Within r²SCAN with spin–orbit coupling, P3 Rh1 Si3 (space group P2₁) is found to have an intrinsic thermopower at 900 K of -99 uV/K. Within r²SCAN+rVV10, Au1 Cs3 F1 H1 (space group P2₁/m) is found to have a Vzz(H) of -0.021 ×10²¹ V/m², an EFG asymmetry (H) of 0.56, an absolute value of the nuclear quadrupole coupling constant of hydrogen of 0.0015 MHz, a highest zero-field quadrupole resonance frequency of the H nuclei of 0.0013 MHz, a Vzz(F) of -0.28 ×10²¹ V/m² and an EFG asymmetry (F) of 0.84. Within PBEsol, Al2 Ga3 P2 Sb3 (space group R3m) (+4.5% shear deformation between [11-20] and [1-100]) (remark: without LO-TO splitting) is found to have a highest optical phonon frequency at Γ of 409 cm^-1. VO2 (space group I41/a) (on the lattice of NbO2) was studied in PBEsol (remark: doubtful: two programs disagree under PBEsol), where its maximum site-projected spin moment equals 0.876 μ_B. Within r2SCAN, CaLaNi8C2 (space group P6/mmm) is found to have an enthalpy of formation of -0.19 eV/atom. The (10-10) surface plane of Ni1 Zn3 Zr2 (space group P6₃/mmc) (film thickness 4.4 Å) was studied in HISS, where its theoretical band gap equals 0.00 eV. rhombohedral Ga₂O₃(01-12) covered by B2 TbMg(110) was studied in r²SCAN+rVV10, where its d_min (film–substrate) equals 2.04 Å and its interfacial dipole equals 0.02 eV. Cu2 Hf1 O5 (space group C2/m) was studied in r2SCAN, where its enthalpy of formation equals -1.54 eV/atom.